Cu2SO4 in C2/c (at 300 K) was studied in r²SCAN, where its κ$_L$ equals 1.2 W/m·K, its lattice thermal conductivity at a grain size of 100 nm equals 1.1 W/m·K and its C$_V$ equals 2.25 MJ/(m³ K). tetragonal MgIn$_2$GeN$_4$ in I$\bar{4}$2m (at T = 600 K) was studied in r²SCAN, where its κ$_L$ equals 26 W/m·K, its phonon thermal conductivity of the isotopically pure crystal equals 27 W/m·K, its lattice thermal conductivity at a grain size of 100 nm equals 12 W/m·K, its lattice thermal diffusivity α$_L$ equals 9.4 mm²/s, its C$_V$ equals 2.79 MJ/(m³ K) and its heat-capacity-weighted anharmonic linewidth (% of frequency) equals 0.97. monoclinic AgZn$_3$(CO$_3$)$_4$ in C2 (at T = 600 K) was studied in r²SCAN, where its κ$_L$ equals 1.4 W/m·K, its phonon thermal conductivity of the isotopically pure crystal equals 1.4 W/m·K, its lattice thermal conductivity at a grain size of 100 nm equals 1.3 W/m·K, its lattice thermal diffusivity α$_L$ equals 0.41 mm²/s, its C$_V$ equals 3.40 MJ/(m³ K) and its heat-capacity-weighted anharmonic linewidth (% of frequency) equals 7.4. Within r²SCAN, orthorhombic Ho$_3$GaO$_6$ in Cmc2$_1$ (at T = 300 K) is found to have a κ$_L$ of 6.0 W/m·K, a phonon thermal conductivity of the isotopically pure crystal of 6.0 W/m·K, a lattice thermal conductivity at a grain size of 100 nm of 3.6 W/m·K, a lattice thermal diffusivity α$_L$ of 2.4 mm²/s, a C$_V$ of 2.53 MJ/(m³ K) and a heat-capacity-weighted anharmonic linewidth (% of frequency) of 1.8. monoclinic Ag$_2$Ga$_2$GeO$_6$ in C2/m (at T = 600 K) was studied in r²SCAN, where its κ$_L$ equals 7.7 W/m·K, its phonon thermal conductivity of the isotopically pure crystal equals 7.8 W/m·K, its lattice thermal conductivity at a grain size of 100 nm equals 5.4 W/m·K, its lattice thermal diffusivity α$_L$ equals 2.5 mm²/s, its C$_V$ equals 3.04 MJ/(m³ K) and its heat-capacity-weighted anharmonic linewidth (% of frequency) equals 4.2. tetragonal SrTa$_2$O$_6$ (strontium metatantalate) in P4/mmm (at T = 300 K) was studied in r²SCAN, where its κ$_L$ equals 8.4 W/m·K, its phonon thermal conductivity of the isotopically pure crystal equals 8.4 W/m·K, its lattice thermal conductivity at a grain size of 100 nm equals 6.9 W/m·K, its lattice thermal diffusivity α$_L$ equals 3.5 mm²/s, its C$_V$ equals 2.38 MJ/(m³ K) and its heat-capacity-weighted anharmonic linewidth (% of frequency) equals 2.9. Within r²SCAN, Heusler Fe$_2$VAl (at T = 600 K) is found to have a κ$_L$ of 42 W/m·K, a phonon thermal conductivity of the isotopically pure crystal of 44 W/m·K, a lattice thermal conductivity at a grain size of 100 nm of 29 W/m·K, a lattice thermal diffusivity α$_L$ of 12 mm²/s, a C$_V$ of 3.51 MJ/(m³ K) and a heat-capacity-weighted anharmonic linewidth (% of frequency) of 0.38. orthorhombic Cu$_2$HgSnSe$_4$ in Pmn2$_1$ (at T = 300 K) was studied in r2SCAN+rVV10, where its κ$_L$ equals 1.7 W/m·K, its phonon thermal conductivity of the isotopically pure crystal equals 1.7 W/m·K, its lattice thermal conductivity at a grain size of 100 nm equals 1.0 W/m·K, its lattice thermal diffusivity α$_L$ equals 1.0 mm²/s, its C$_V$ equals 1.64 MJ/(m³ K) and its heat-capacity-weighted anharmonic linewidth (% of frequency) equals 4.8. Within r2SCAN+rVV10, orthorhombic K$_2$PdAs$_2$ in Cmcm (at T = 300 K) is found to have a κ$_L$ along a of 0.77 W/m·K, a κ$_{ph}$ ∥ b of 0.81 W/m·K and a lattice thermal conductivity along the c axis of 1.2 W/m·K. rhombohedral Zn$_3$In$_2$Se$_6$ in R3 (at T = 600 K) was studied in r2SCAN+rVV10, where its κ$_L$ equals 2.0 W/m·K, its phonon thermal conductivity of the isotopically pure crystal equals 2.0 W/m·K, its lattice thermal conductivity at a grain size of 100 nm equals 1.3 W/m·K, its lattice thermal diffusivity α$_L$ equals 1.2 mm²/s, its C$_V$ equals 1.62 MJ/(m³ K) and its heat-capacity-weighted anharmonic linewidth (% of frequency) equals 3.4. scheelite-type praseodymium arsenate (at T = 600 K) was studied in r²SCAN, where its κ$_L$ along a equals 4.5 W/m·K, its κ$_{ph}$ ∥ b equals 4.5 W/m·K and its lattice thermal conductivity along the c axis equals 3.4 W/m·K. tetragonal InGeSbO$_6$ in P4$_2$nm (at T = 300 K) was studied in r²SCAN, where its κ$_L$ equals 19 W/m·K, its phonon thermal conductivity of the isotopically pure crystal equals 19 W/m·K, its lattice thermal conductivity at a grain size of 100 nm equals 11 W/m·K, its lattice thermal diffusivity α$_L$ equals 7.0 mm²/s, its C$_V$ equals 2.70 MJ/(m³ K) and its heat-capacity-weighted anharmonic linewidth (% of frequency) equals 1.1. orthorhombic La$_2$GaSbO$_7$ in Imma (at T = 300 K) was studied in r²SCAN, where its κ$_L$ equals 3.4 W/m·K, its phonon thermal conductivity of the isotopically pure crystal equals 3.4 W/m·K, its lattice thermal conductivity at a grain size of 100 nm equals 2.6 W/m·K, its lattice thermal diffusivity α$_L$ equals 1.4 mm²/s, its C$_V$ equals 2.48 MJ/(m³ K) and its heat-capacity-weighted anharmonic linewidth (% of frequency) equals 3.3. Within r2SCAN+rVV10, monoclinic AuAsO$_2$ in C2 (at T = 600 K) is found to have a κ$_L$ of 1.1 W/m·K, a phonon thermal conductivity of the isotopically pure crystal of 1.1 W/m·K, a lattice thermal conductivity at a grain size of 100 nm of 1.0 W/m·K, a lattice thermal diffusivity α$_L$ of 0.50 mm²/s, a C$_V$ of 2.24 MJ/(m³ K) and a heat-capacity-weighted anharmonic linewidth (% of frequency) of 6.5. Within r2SCAN+rVV10, IrSb3S6 in P21/m (at 600 K) is found to have a κ$_{ph}$ ∥ b of 2.8 W/m·K. Within r²SCAN, BaLaZnNbO6 in P1 (at 300 K) is found to have a κ$_L$ of 2.0 W/m·K, a phonon thermal conductivity of the isotopically pure crystal of 2.0 W/m·K, a lattice thermal conductivity at a grain size of 100 nm of 1.6 W/m·K, a lattice thermal diffusivity α$_L$ of 0.77 mm²/s, a C$_V$ of 2.58 MJ/(m³ K) and a heat-capacity-weighted anharmonic linewidth (% of frequency) of 5.4. rhombohedral Ca$_3$TeO$_6$ (calcium orthotellurate) in R$\bar{3}$ (at T = 300 K) was studied in r²SCAN, where its κ$_L$ equals 3.4 W/m·K, its phonon thermal conductivity of the isotopically pure crystal equals 3.4 W/m·K, its lattice thermal conductivity at a grain size of 100 nm equals 2.6 W/m·K, its lattice thermal diffusivity α$_L$ equals 1.4 mm²/s, its C$_V$ equals 2.43 MJ/(m³ K) and its heat-capacity-weighted anharmonic linewidth (% of frequency) equals 4.2. Within r²SCAN, cubic DyPtSb in F$\bar{4}$3m (at T = 600 K) is found to have a κ$_L$ of 2.7 W/m·K, a phonon thermal conductivity of the isotopically pure crystal of 2.7 W/m·K, a lattice thermal conductivity at a grain size of 100 nm of 2.1 W/m·K, a lattice thermal diffusivity α$_L$ of 1.5 mm²/s, a C$_V$ of 1.74 MJ/(m³ K) and a heat-capacity-weighted anharmonic linewidth (% of frequency) of 2.0. tetragonal Sr$_2$NiRhO$_6$ in I4/m (at T = 300 K) was studied in r2SCAN+U, where its κ$_L$ equals 2.2 W/m·K, its phonon thermal conductivity of the isotopically pure crystal equals 2.2 W/m·K, its lattice thermal conductivity at a grain size of 100 nm equals 2.1 W/m·K, its lattice thermal diffusivity α$_L$ equals 0.79 mm²/s, its C$_V$ equals 2.82 MJ/(m³ K) and its heat-capacity-weighted anharmonic linewidth (% of frequency) equals 4.5. Within r²SCAN, tetragonal Be$_2$GeSiP$_4$ in I$\bar{4}$ (at T = 600 K) is found to have a κ$_L$ of 33 W/m·K, a phonon thermal conductivity of the isotopically pure crystal of 35 W/m·K, a lattice thermal conductivity at a grain size of 100 nm of 12 W/m·K, a lattice thermal diffusivity α$_L$ of 15 mm²/s, a C$_V$ of 2.26 MJ/(m³ K) and a heat-capacity-weighted anharmonic linewidth (% of frequency) of 0.70. rhombohedral SrLa$_3$Mn$_3$CrO$_{12}$ in R3 (at T = 300 K) was studied in r2SCAN+U, where its κ$_L$ equals 2.1 W/m·K, its phonon thermal conductivity of the isotopically pure crystal equals 2.1 W/m·K, its lattice thermal conductivity at a grain size of 100 nm equals 2.0 W/m·K, its lattice thermal diffusivity α$_L$ equals 0.74 mm²/s, its C$_V$ equals 2.85 MJ/(m³ K) and its heat-capacity-weighted anharmonic linewidth (% of frequency) equals 3.2. Within r²SCAN, orthorhombic Cu$_2$ZnGeSe$_2$S$_2$ in Pmn2$_1$ (at T = 300 K) is found to have a κ$_L$ along a of 6.3 W/m·K, a κ$_{ph}$ ∥ b of 4.7 W/m·K and a lattice thermal conductivity along the c axis of 6.5 W/m·K. Cs2Pt3S4 in Fmmm (at 300 K) was studied in r2SCAN+rVV10, where its κ$_L$ equals 3.4 W/m·K, its phonon thermal conductivity of the isotopically pure crystal equals 3.5 W/m·K, its lattice thermal conductivity at a grain size of 100 nm equals 2.7 W/m·K, its lattice thermal diffusivity α$_L$ equals 2.4 mm²/s, its C$_V$ equals 1.46 MJ/(m³ K) and its heat-capacity-weighted anharmonic linewidth (% of frequency) equals 1.1. monoclinic Mg$_2$Sn$_2$AsP$_3$ in C2 (at T = 300 K) was studied in r2SCAN+rVV10, where its κ$_L$ equals 14 W/m·K, its phonon thermal conductivity of the isotopically pure crystal equals 15 W/m·K, its lattice thermal conductivity at a grain size of 100 nm equals 5.4 W/m·K, its lattice thermal diffusivity α$_L$ equals 9.8 mm²/s, its C$_V$ equals 1.46 MJ/(m³ K) and its heat-capacity-weighted anharmonic linewidth (% of frequency) equals 0.81.